Formula; Space group; System; Functional; Remark; Result; expt.
YAlCO; P63mc; Si substituting for C, 1 in 8; rev-vdW-DF2; doubtful: it includes the strain energy of another functional's geometry; ΔE_sub 1.45 eV; -
CrAg5; Cmmm; -; PET-OMat-S (machine-learned potential); -; lowest optical phonon frequency at Γ (imaginary shown as negative) 88.04 cm^-1; -
CuTaTi2; I4/mmm; -; PET-OMat-S (machine-learned potential); -; formation energy 0.00 eV atom⁻¹; -
orthorhombic LaAsTe(101) on SiC(100) (F-43m); -; -; r²SCAN+rVV10 with HSE06 band edges; -; "valence band offset of LaAsTe with respect to SiC 1.56 eV; conduction band offset of LaAsTe with respect to SiC -0.213 eV"; -
2H-aluminium nitride; -; complex of a Ti-for-Al substitution and a H interstitial; hybrid DFT (HSE06); -; "net magnetic moment of the defect with charge +2 0 μ_B; net magnetic moment of the defect with charge 0 0 μ_B; net magnetic moment of the defect with charge -1 1 μ_B; net magnetic moment of the defect with charge -2 2 μ_B"; -
InSn; Cmmm; -; DFT (r2SCAN); -; "mean Bader atomic volume of indium 25.4 Å3; mean Bader atomic volume of tin 28.5 Å3"; -
MoN2Zr; P-6; -; DFT (PBEsol); -; lowest optical phonon frequency at Γ (imaginary shown as negative) 181.1 cm^-1; -
Cr(110) on ZrO2(−111) (baddeleyite structure); -; -; r²SCAN+rVV10; this method failed a lab check: a work of adhesion's change between two substrates; "ideal work of separation 2.08 J/m2; effective work of adhesion min(W_sep, 2γ_metal) 2.08 J/m2; Young–Dupré contact angle 110 degrees"; -
rhombohedral LaGaO3; R-3c; -3% uniaxial strain along [0001], other dimensions held; LMBJ; -; computed energy gap 4.58 eV; unstrained LaGaO3 (orthorhombic perovskite, Pnma): band gap = 4.4 eV
SeTe2Zr2; P-3m1; -; r²SCAN+rVV10; -; "Zr 4d orbital occupancy per atom 3.1; barycentre of the filled part of the Zr 4d band referenced to the Fermi energy -3.15 eV; Te 5s orbital occupancy per atom 1.8; barycentre of the filled part of the Te 5s band referenced to the Fermi energy -11.27 eV; Te 5p orbital occupancy per atom 4.3; barycentre of the filled part of the Te 5p band referenced to the Fermi energy -2.82 eV"; -
Ba3OS4Si; R3m; -; MACE-MPA-0 (machine-learned potential); -; "shear modulus (VRH average) 11.55 GPa; isotropic Young's modulus in the Voigt–Reuss–Hill (VRH) scheme 31.80 GPa; c11 76.40 GPa; c12 44.47 GPa; c13 25.66 GPa; c33 54.42 GPa"; -
half-Heusler PtSnTh; -; -; DFT (r2SCAN); signs depend on the cell's orientation; SHG coefficient d14 -272 pm/V; -
cubic HfO2(111) with a tetragonal CoSn2(100) overlayer; -; -; r²SCAN+rVV10; this method failed a lab check: work of separation; ideal work of separation 0.427 J/m2; -
Hf2InO6Rb; P4/mmm; -; DFT (PBEsol); -; "c33 382.9 GPa; c44 47.61 GPa; polycrystalline Poisson's ratio ν (Hill average) 0.275; longitudinal wave speed cL in a polycrystal 5.833 km/s; S-wave velocity of the polycrystalline material 3.249 km/s; Debye temperature from elastic constants 438.4 K"; -
Mo5Pt3; Cmmm; on the lattice of Nb5Pt3; HSE03; -; DOS near EF (about ±0.2 eV) 0.800 states/eV per atom; -
ordered Na0.5K0.5H; R3m; -; LMBJ; -; electron band mass 0.72 m0; -
Ba2BiO5Sc; Cmc2_1; -; r²SCAN shifted to the HSE06 gap+SOC; -; "static refractive index n(0) 2.16; electronic part of the relative permittivity (εel) 4.68; index of refraction n for 589 nm light 2.26; Δn(λ → ∞) 0.096; birefringence at a wavelength of 589 nm 0.118; Abbe number 15"; -
Fe2P2Y; I4/mmm; -; DFT (r2SCAN); -; "C11 284 GPa; C12 36.5 GPa; C13 48.2 GPa; C33 163 GPa; C44 121 GPa; C66 141 GPa"; -
Cu3O6Sc; Cmmm; -; DFT (r2SCAN); -; "energy above the convex hull 51 meV per atom; cohesive energy Ec 4.66 eV atom⁻¹; density 5.43 g/cm3"; -
magnesium boronitride; P4/mmm; -; DFT (PBEsol); -; "lowest optical phonon frequency at Γ (imaginary shown as negative) 144.7 cm^-1; average lattice thermal conductivity at 300 K 15.83 W/mK; lattice thermal conductivity κ⊥ (normal to c) at 300 K 18.28 W/mK; direction-averaged lattice contribution to the thermal conductivity at 300 K with every element isotopically pure 16.31 W/mK"; -
CaScGaO4; Pnma; -; hybrid DFT (HSE06); -; computed energy gap 5.46 eV; -
FeGe2Pt; Pmc2_1; -; DFT (r2SCAN); -; net magnetic moment μ 0.00 Bohr magnetons per atom; -
Be3Cd3S5Te; P3m1; -; DFT (PBEsol); -; volume 20.4 Å³ per atom; -
As4Ga4HgS; R3m; -; DFT (r2SCAN); -; r²SCAN bandgap excluding SOC 0.69 eV; -